KAgBr2 [P4/mmm] / PBE / unit-cell volume (Z = 1): 122.0 Å³ / volume per atom: 30.50 Å³
Sr3Ca5In2Bi2 [Fmm2] / PET-OMat-S (machine-learned potential) / unit cell volume: 1770 Å³ / number of atoms in the cell: 48
TiWC [I4_1md] / HSE06 / unit cell volume: 295.8 Å³ / number of formula units Z: 8
Al3BO6 [P31m] / r2SCAN / cell volume (10 atoms): 92.60 Å³
C7H6Cl2O3S [P-1] / r2SCAN+rVV10 / volume of the unit cell: 452.6 Å³ / number of atoms in the cell: 38 / volume per atom: 11.91 Å³
Li2MnFeO4 [P-42_1m] / r2SCAN+U / unit-cell volume: 145.9 Å³ / number of formula units Z: 2
TaMoRuCo5 [Amm2] / HSE06 / cell volume V (Z = 2): 188.4 Å³ / volume per atom: 11.78 Å³
TiMoInC [P-6m2] / r2SCAN+SOC / unit cell volume (8 atoms): 117.2 Å³
BeCoAlO4 [P4122] / r2SCAN+U / unit cell volume (28 atoms): 226.5 Å³ / volume per atom: 8.090 Å³
Rb2ZnHgF6 [Fm-3m] / rMS-RPBEl / unit cell volume (40 atoms): 696.9 Å³
MgZr2Si [P4/mmm] / HSE06 / cell volume: 76.56 Å³ / number of formula units Z: 1
A15 V3Au [Pm-3n] / vdW-DF3-opt2 / conventional cell volume: 112.8 Å³ / number of formula units Z: 2 / volume per atom: 14.10 Å³